First-principles data

With r²SCAN, we obtain for Y₂CoNiGe₄ (#38) (remark: metallic, and in good metals electrons carry most of the heat) a bulk-to-shear modulus ratio of 2.50, a longitudinal acoustic velocity of 5.00 km s⁻¹, a transverse wave speed cT of 2.55 km s⁻¹, an average speed of sound of 2.86 km s⁻¹, a θD of 328 K and a κ_min of 0.83 W/m·K. Calculations on KY₂CuS₄ (#63) with r²SCAN yield a bulk-to-shear modulus ratio of 1.66, a longitudinal acoustic velocity of 5.28 km s⁻¹, a transverse wave speed cT of 3.05 km s⁻¹, an average speed of sound of 3.39 km s⁻¹, a θD of 356 K and a κ_min of 0.79 W/m·K. Calculations on DyBCO (Ba₂DyCu₃O₇) with r²SCAN (remark: metallic, and in good metals electrons carry most of the heat) yield a bulk-to-shear modulus ratio of 1.93, a longitudinal acoustic velocity of 5.49 km s⁻¹, a transverse wave speed cT of 3.04 km s⁻¹, an average speed of sound of 3.39 km s⁻¹, a θD of 426 K and a κ_min of 1.2 W/m·K. With r²SCAN, we obtain for La₂MgAg₄Ga₃ (#115) (remark: metallic, and in good metals electrons carry most of the heat) a bulk-to-shear modulus ratio of 3.70, a longitudinal acoustic velocity of 3.73 km s⁻¹, a transverse wave speed cT of 1.66 km s⁻¹, an average speed of sound of 1.88 km s⁻¹, a θD of 200 K and a κ_min of 0.50 W/m·K. Calculations on SrPd2SiP (I4mm) with r²SCAN (remark: metallic, and in good metals electrons carry most of the heat) yield a bulk-to-shear modulus ratio of 2.18, a longitudinal acoustic velocity of 5.17 km s⁻¹, a transverse wave speed cT of 2.76 km s⁻¹, an average speed of sound of 3.08 km s⁻¹, a θD of 350 K and a κ_min of 0.87 W/m·K. Calculations on Y₃RhGe₃ (#12) with r²SCAN (remark: metallic, and in good metals electrons carry most of the heat) yield a bulk-to-shear modulus ratio of 1.62, a longitudinal acoustic velocity of 5.13 km s⁻¹, a transverse wave speed cT of 2.98 km s⁻¹, an average speed of sound of 3.31 km s⁻¹, a θD of 356 K and a κ_min of 0.81 W/m·K. Calculations on LaPt3AuB (P6/mmm) with r²SCAN (remark: metallic, and in good metals electrons carry most of the heat) yield a bulk-to-shear modulus ratio of 3.12, a longitudinal acoustic velocity of 4.02 km s⁻¹, a transverse wave speed cT of 1.91 km s⁻¹, an average speed of sound of 2.15 km s⁻¹, a θD of 248 K and a κ_min of 0.66 W/m·K. With r²SCAN, we obtain for MnAl2Si (P63/mmc) (remark: metallic, and in good metals electrons carry most of the heat) a bulk-to-shear modulus ratio of 1.55, a longitudinal acoustic velocity of 7.67 km s⁻¹, a transverse wave speed cT of 4.52 km s⁻¹, an average speed of sound of 5.01 km s⁻¹, a θD of 624 K and a κ_min of 1.6 W/m·K.